First-principles data

Cd2Zn2TeSe3 in C2; HSE06; calculated electronic band gap 1.70 eV
non-crystalline Al0.36Mg0.29Hf0.25Ti0.1Ox; r2SCAN with HSE06's shift (remark: a learned potential made the glass); calculated band gap energy by the Tauc method 4.501 eV; n(633 nm) 1.881
Cs2PbBr3I in I4mm; PBEsol; electron effective mass 0.25 m_e
Sr2LaZn2 in P4/mbm; r2SCAN; electric field gradient Vzz at Sr -2.98 ×10²¹ V/m²; asymmetry parameter η of the Sr EFG tensor 0.56; size of the Sr NMR quadrupolar coupling CQ 22.0 MHz; highest ν_NQR(Sr) 3.56 MHz; electric field gradient Vzz at La 5.80 ×10²¹ V/m²; asymmetry parameter η of the La EFG tensor 0.00
Zn3(BO3)2 in P-1, (1 1 0)-oriented surface, ZnO-terminated, with Zn2O3 beneath; r2SCAN; surface formation energy 0.52 J/m2
Ti4NbIn3 in I4/mmm; r2SCAN; bulk elastic modulus 117 GPa
GdMoO4 in I41/amd, (101) surface, ending in Gd over 2 O, from the bulk band edges; HSE06; surface IP 3.20 eV
K2CoBr5 in I4mm; r2SCAN+U+rVV10 shifted to the HSE06 gap; calculated blueshift of the absorption onset from the bandgap 0.02 eV; optical absorption edge at 10 μm⁻¹ (direct transitions only) 0.72 eV; ideal PCE at 0.5 μm absorber thickness (direct transitions only) 18.7 %
ErCl2 in P6_3/mmc; vdW-DF-cx (remark: 4f moments left out); magnetic moment 0.00 μB/atom
Na3Bi(BO3)(PO4) in P2_1/m; r2SCAN; calculated smallest direct gap 4.46 eV; calculated SOC-corrected band gap 3.70 eV
Na5GeAs3 in P2_1/c; r2SCAN shifted to the HSE06 gap; calculated blueshift of the absorption onset from the bandgap 0.08 eV; optical absorption edge at 10 μm⁻¹ (direct transitions only) 1.83 eV; linear absorption coefficient (direct transitions, 589 nm) 20 per μm; ideal PCE at 0.5 μm absorber thickness (direct transitions only) 30.9 %
TiMnCo4 in F-43m; r2SCAN; nearest-neighbour Co–Co distance 2.35 Å; closest Mn–Co contact distance 2.76 Å; closest Ti–Co contact distance 2.76 Å
Rb5CmO4 in Pmmn; r2SCAN+rVV10; calculated SOC-corrected band gap 0.81 eV
In2PAs in P3m1, neutral As vacancy (site 3 of 4), 48-atom cell, from the pure elements; TM (remark: doubtful: it includes the strain energy of another functional's geometry); formation enthalpy 2.53 eV
Mg2Pd4AuSb in R-3m; r2SCAN; hyperbolic window width 0.00 eV; mean ε2 over 800–2500 nm (interband only, no Drude term) 27
La4GeBiTe2 in P2/m, Mo(Bi) defect, 1 in 4; r2SCAN; average DOS within approximately ±0.4 eV of the Fermi level 0.209 states/eV per atom
MgIn2Se4 in P-1; r2SCAN+rVV10 shifted to the HSE06 gap; n(589 nm) at 14° from the a axis 2.76; refractive index n at 14° from [010] (λ = 589 nm) 2.79; 589 nm index of refraction with vibration direction nearly normal to (001) 2.94
In2TeS5 in P1; HSE06; ε∞ 5.93; refractive index (RI) 2.43; Δn 0.488; electronic zero-frequency reflectivity R(0) 0.174; αel 32.8 Å³ per formula unit
C6H6CuN8O4 in P21/c; r2SCAN+rVV10; stacking period per layer in the parent crystal 3.58 Å; shortest interatomic distance between layers 1.91 Å
CdPbMg2O4 in Pmm2; LDA (remark: doubtful: it includes the strain energy of another functional's geometry); E_f -1.77 eV/atom
LiNbO3-type FeScO3; Boltzmann equation in r2SCAN+U (remark: without scattering by spins); r2SCAN+U Boltzmann-transport phonon thermal conductivity anisotropy factor (highest/lowest direction) at T = 300 K 1.01; lattice thermal conductivity along the least conductive direction at 300 K (BTE, r2SCAN+U) 12.10 W/(m K); κl,avg at T = 300 K from r²SCAN+U 12.2 W/(m K)
Ba2CaP2 in P2_1/c, at 300 K; r2SCAN+rVV10; frequency ω at which the normalized cumulative κL of 100 nm grains reaches 50% 37 1/cm; frequency ω at which the normalized cumulative κL of 100 nm grains reaches 90% 194 1/cm
RuZn in Pm-3m; PBEsol+DMFT; largest long-lived d-shell local moment in the paramagnetic state 0.398 μB; largest instantaneous d-electron local moment 1.490 μB; quasiparticle mass enhancement factor m*/mb 1.428
LaCrSe3 in Pnma; r2SCAN; E_f -1.60 eV/atom
SrY2S4 in Pnma, electron carriers; HSE06 + spin-orbit coupling; (PF/τ)_max (300 K) 3.6 ×10¹⁰ W/(m K² s); (PF/τ)_max (600 K) 9.9 ×10¹⁰ W/(m K² s); (PF/τ)_max (900 K) 17 ×10¹⁰ W/(m K² s)
Ba4Bi2O in P2_1/m, valence-band holes; HSE06 + spin-orbit coupling; thermoelectric power (TEP) at 600 K with doping of 1e+18 per cubic centimetre 516 μV K⁻¹; thermoelectric power (TEP) at 600 K with doping of 1e+19 per cubic centimetre 328 μV K⁻¹; thermoelectric power (TEP) at 600 K with doping of 1e+20 per cubic centimetre 160 μV K⁻¹; thermoelectric power (TEP) at 600 K with doping of 1e+21 per cubic centimetre 39 μV K⁻¹
Nb3CuAl3Si2 in P-62m; r2SCAN; size of the Cu NMR quadrupolar coupling CQ 21.9 MHz; highest ν_NQR(Cu) 11.0 MHz; electric field gradient Vzz at Al -0.84 ×10²¹ V/m²; asymmetry parameter η of the Al EFG tensor 0.04; size of the Al NMR quadrupolar coupling CQ 2.97 MHz; highest ν_NQR(Al) 0.890 MHz
OsSi2P4 in Pc, (0 1 0)-oriented surface; r2SCAN; surface formation energy 1.59 J/m2
Ca2AlO3Cl in P4/nmm; r2SCAN; bulk elastic modulus 56 GPa
CsTlGeCl5Br in Imm2; HSE06; a-axis lattice constant 7.200 Å; length of lattice vector b 7.509 Å; c-axis lattice parameter 10.38 Å; volumetric mass density 3.948 g/cm^3; mean nearest-neighbor separation 2.598 Å
KPm2AgS4 in Cmcm; r2SCAN+rVV10 (remark: 4f levels left out); formation energy relative to the convex hull 9 meV per atom; volumetric mass density 4.70 g/cm^3
film of cubic CaO (100) on γ-AgI (110), coincidence cell 2; r2SCAN+rVV10; work of separation per unit area 0.365 J/m2; minimum distance across the interface d_min 2.21 Å; interface dipole -1.52 eV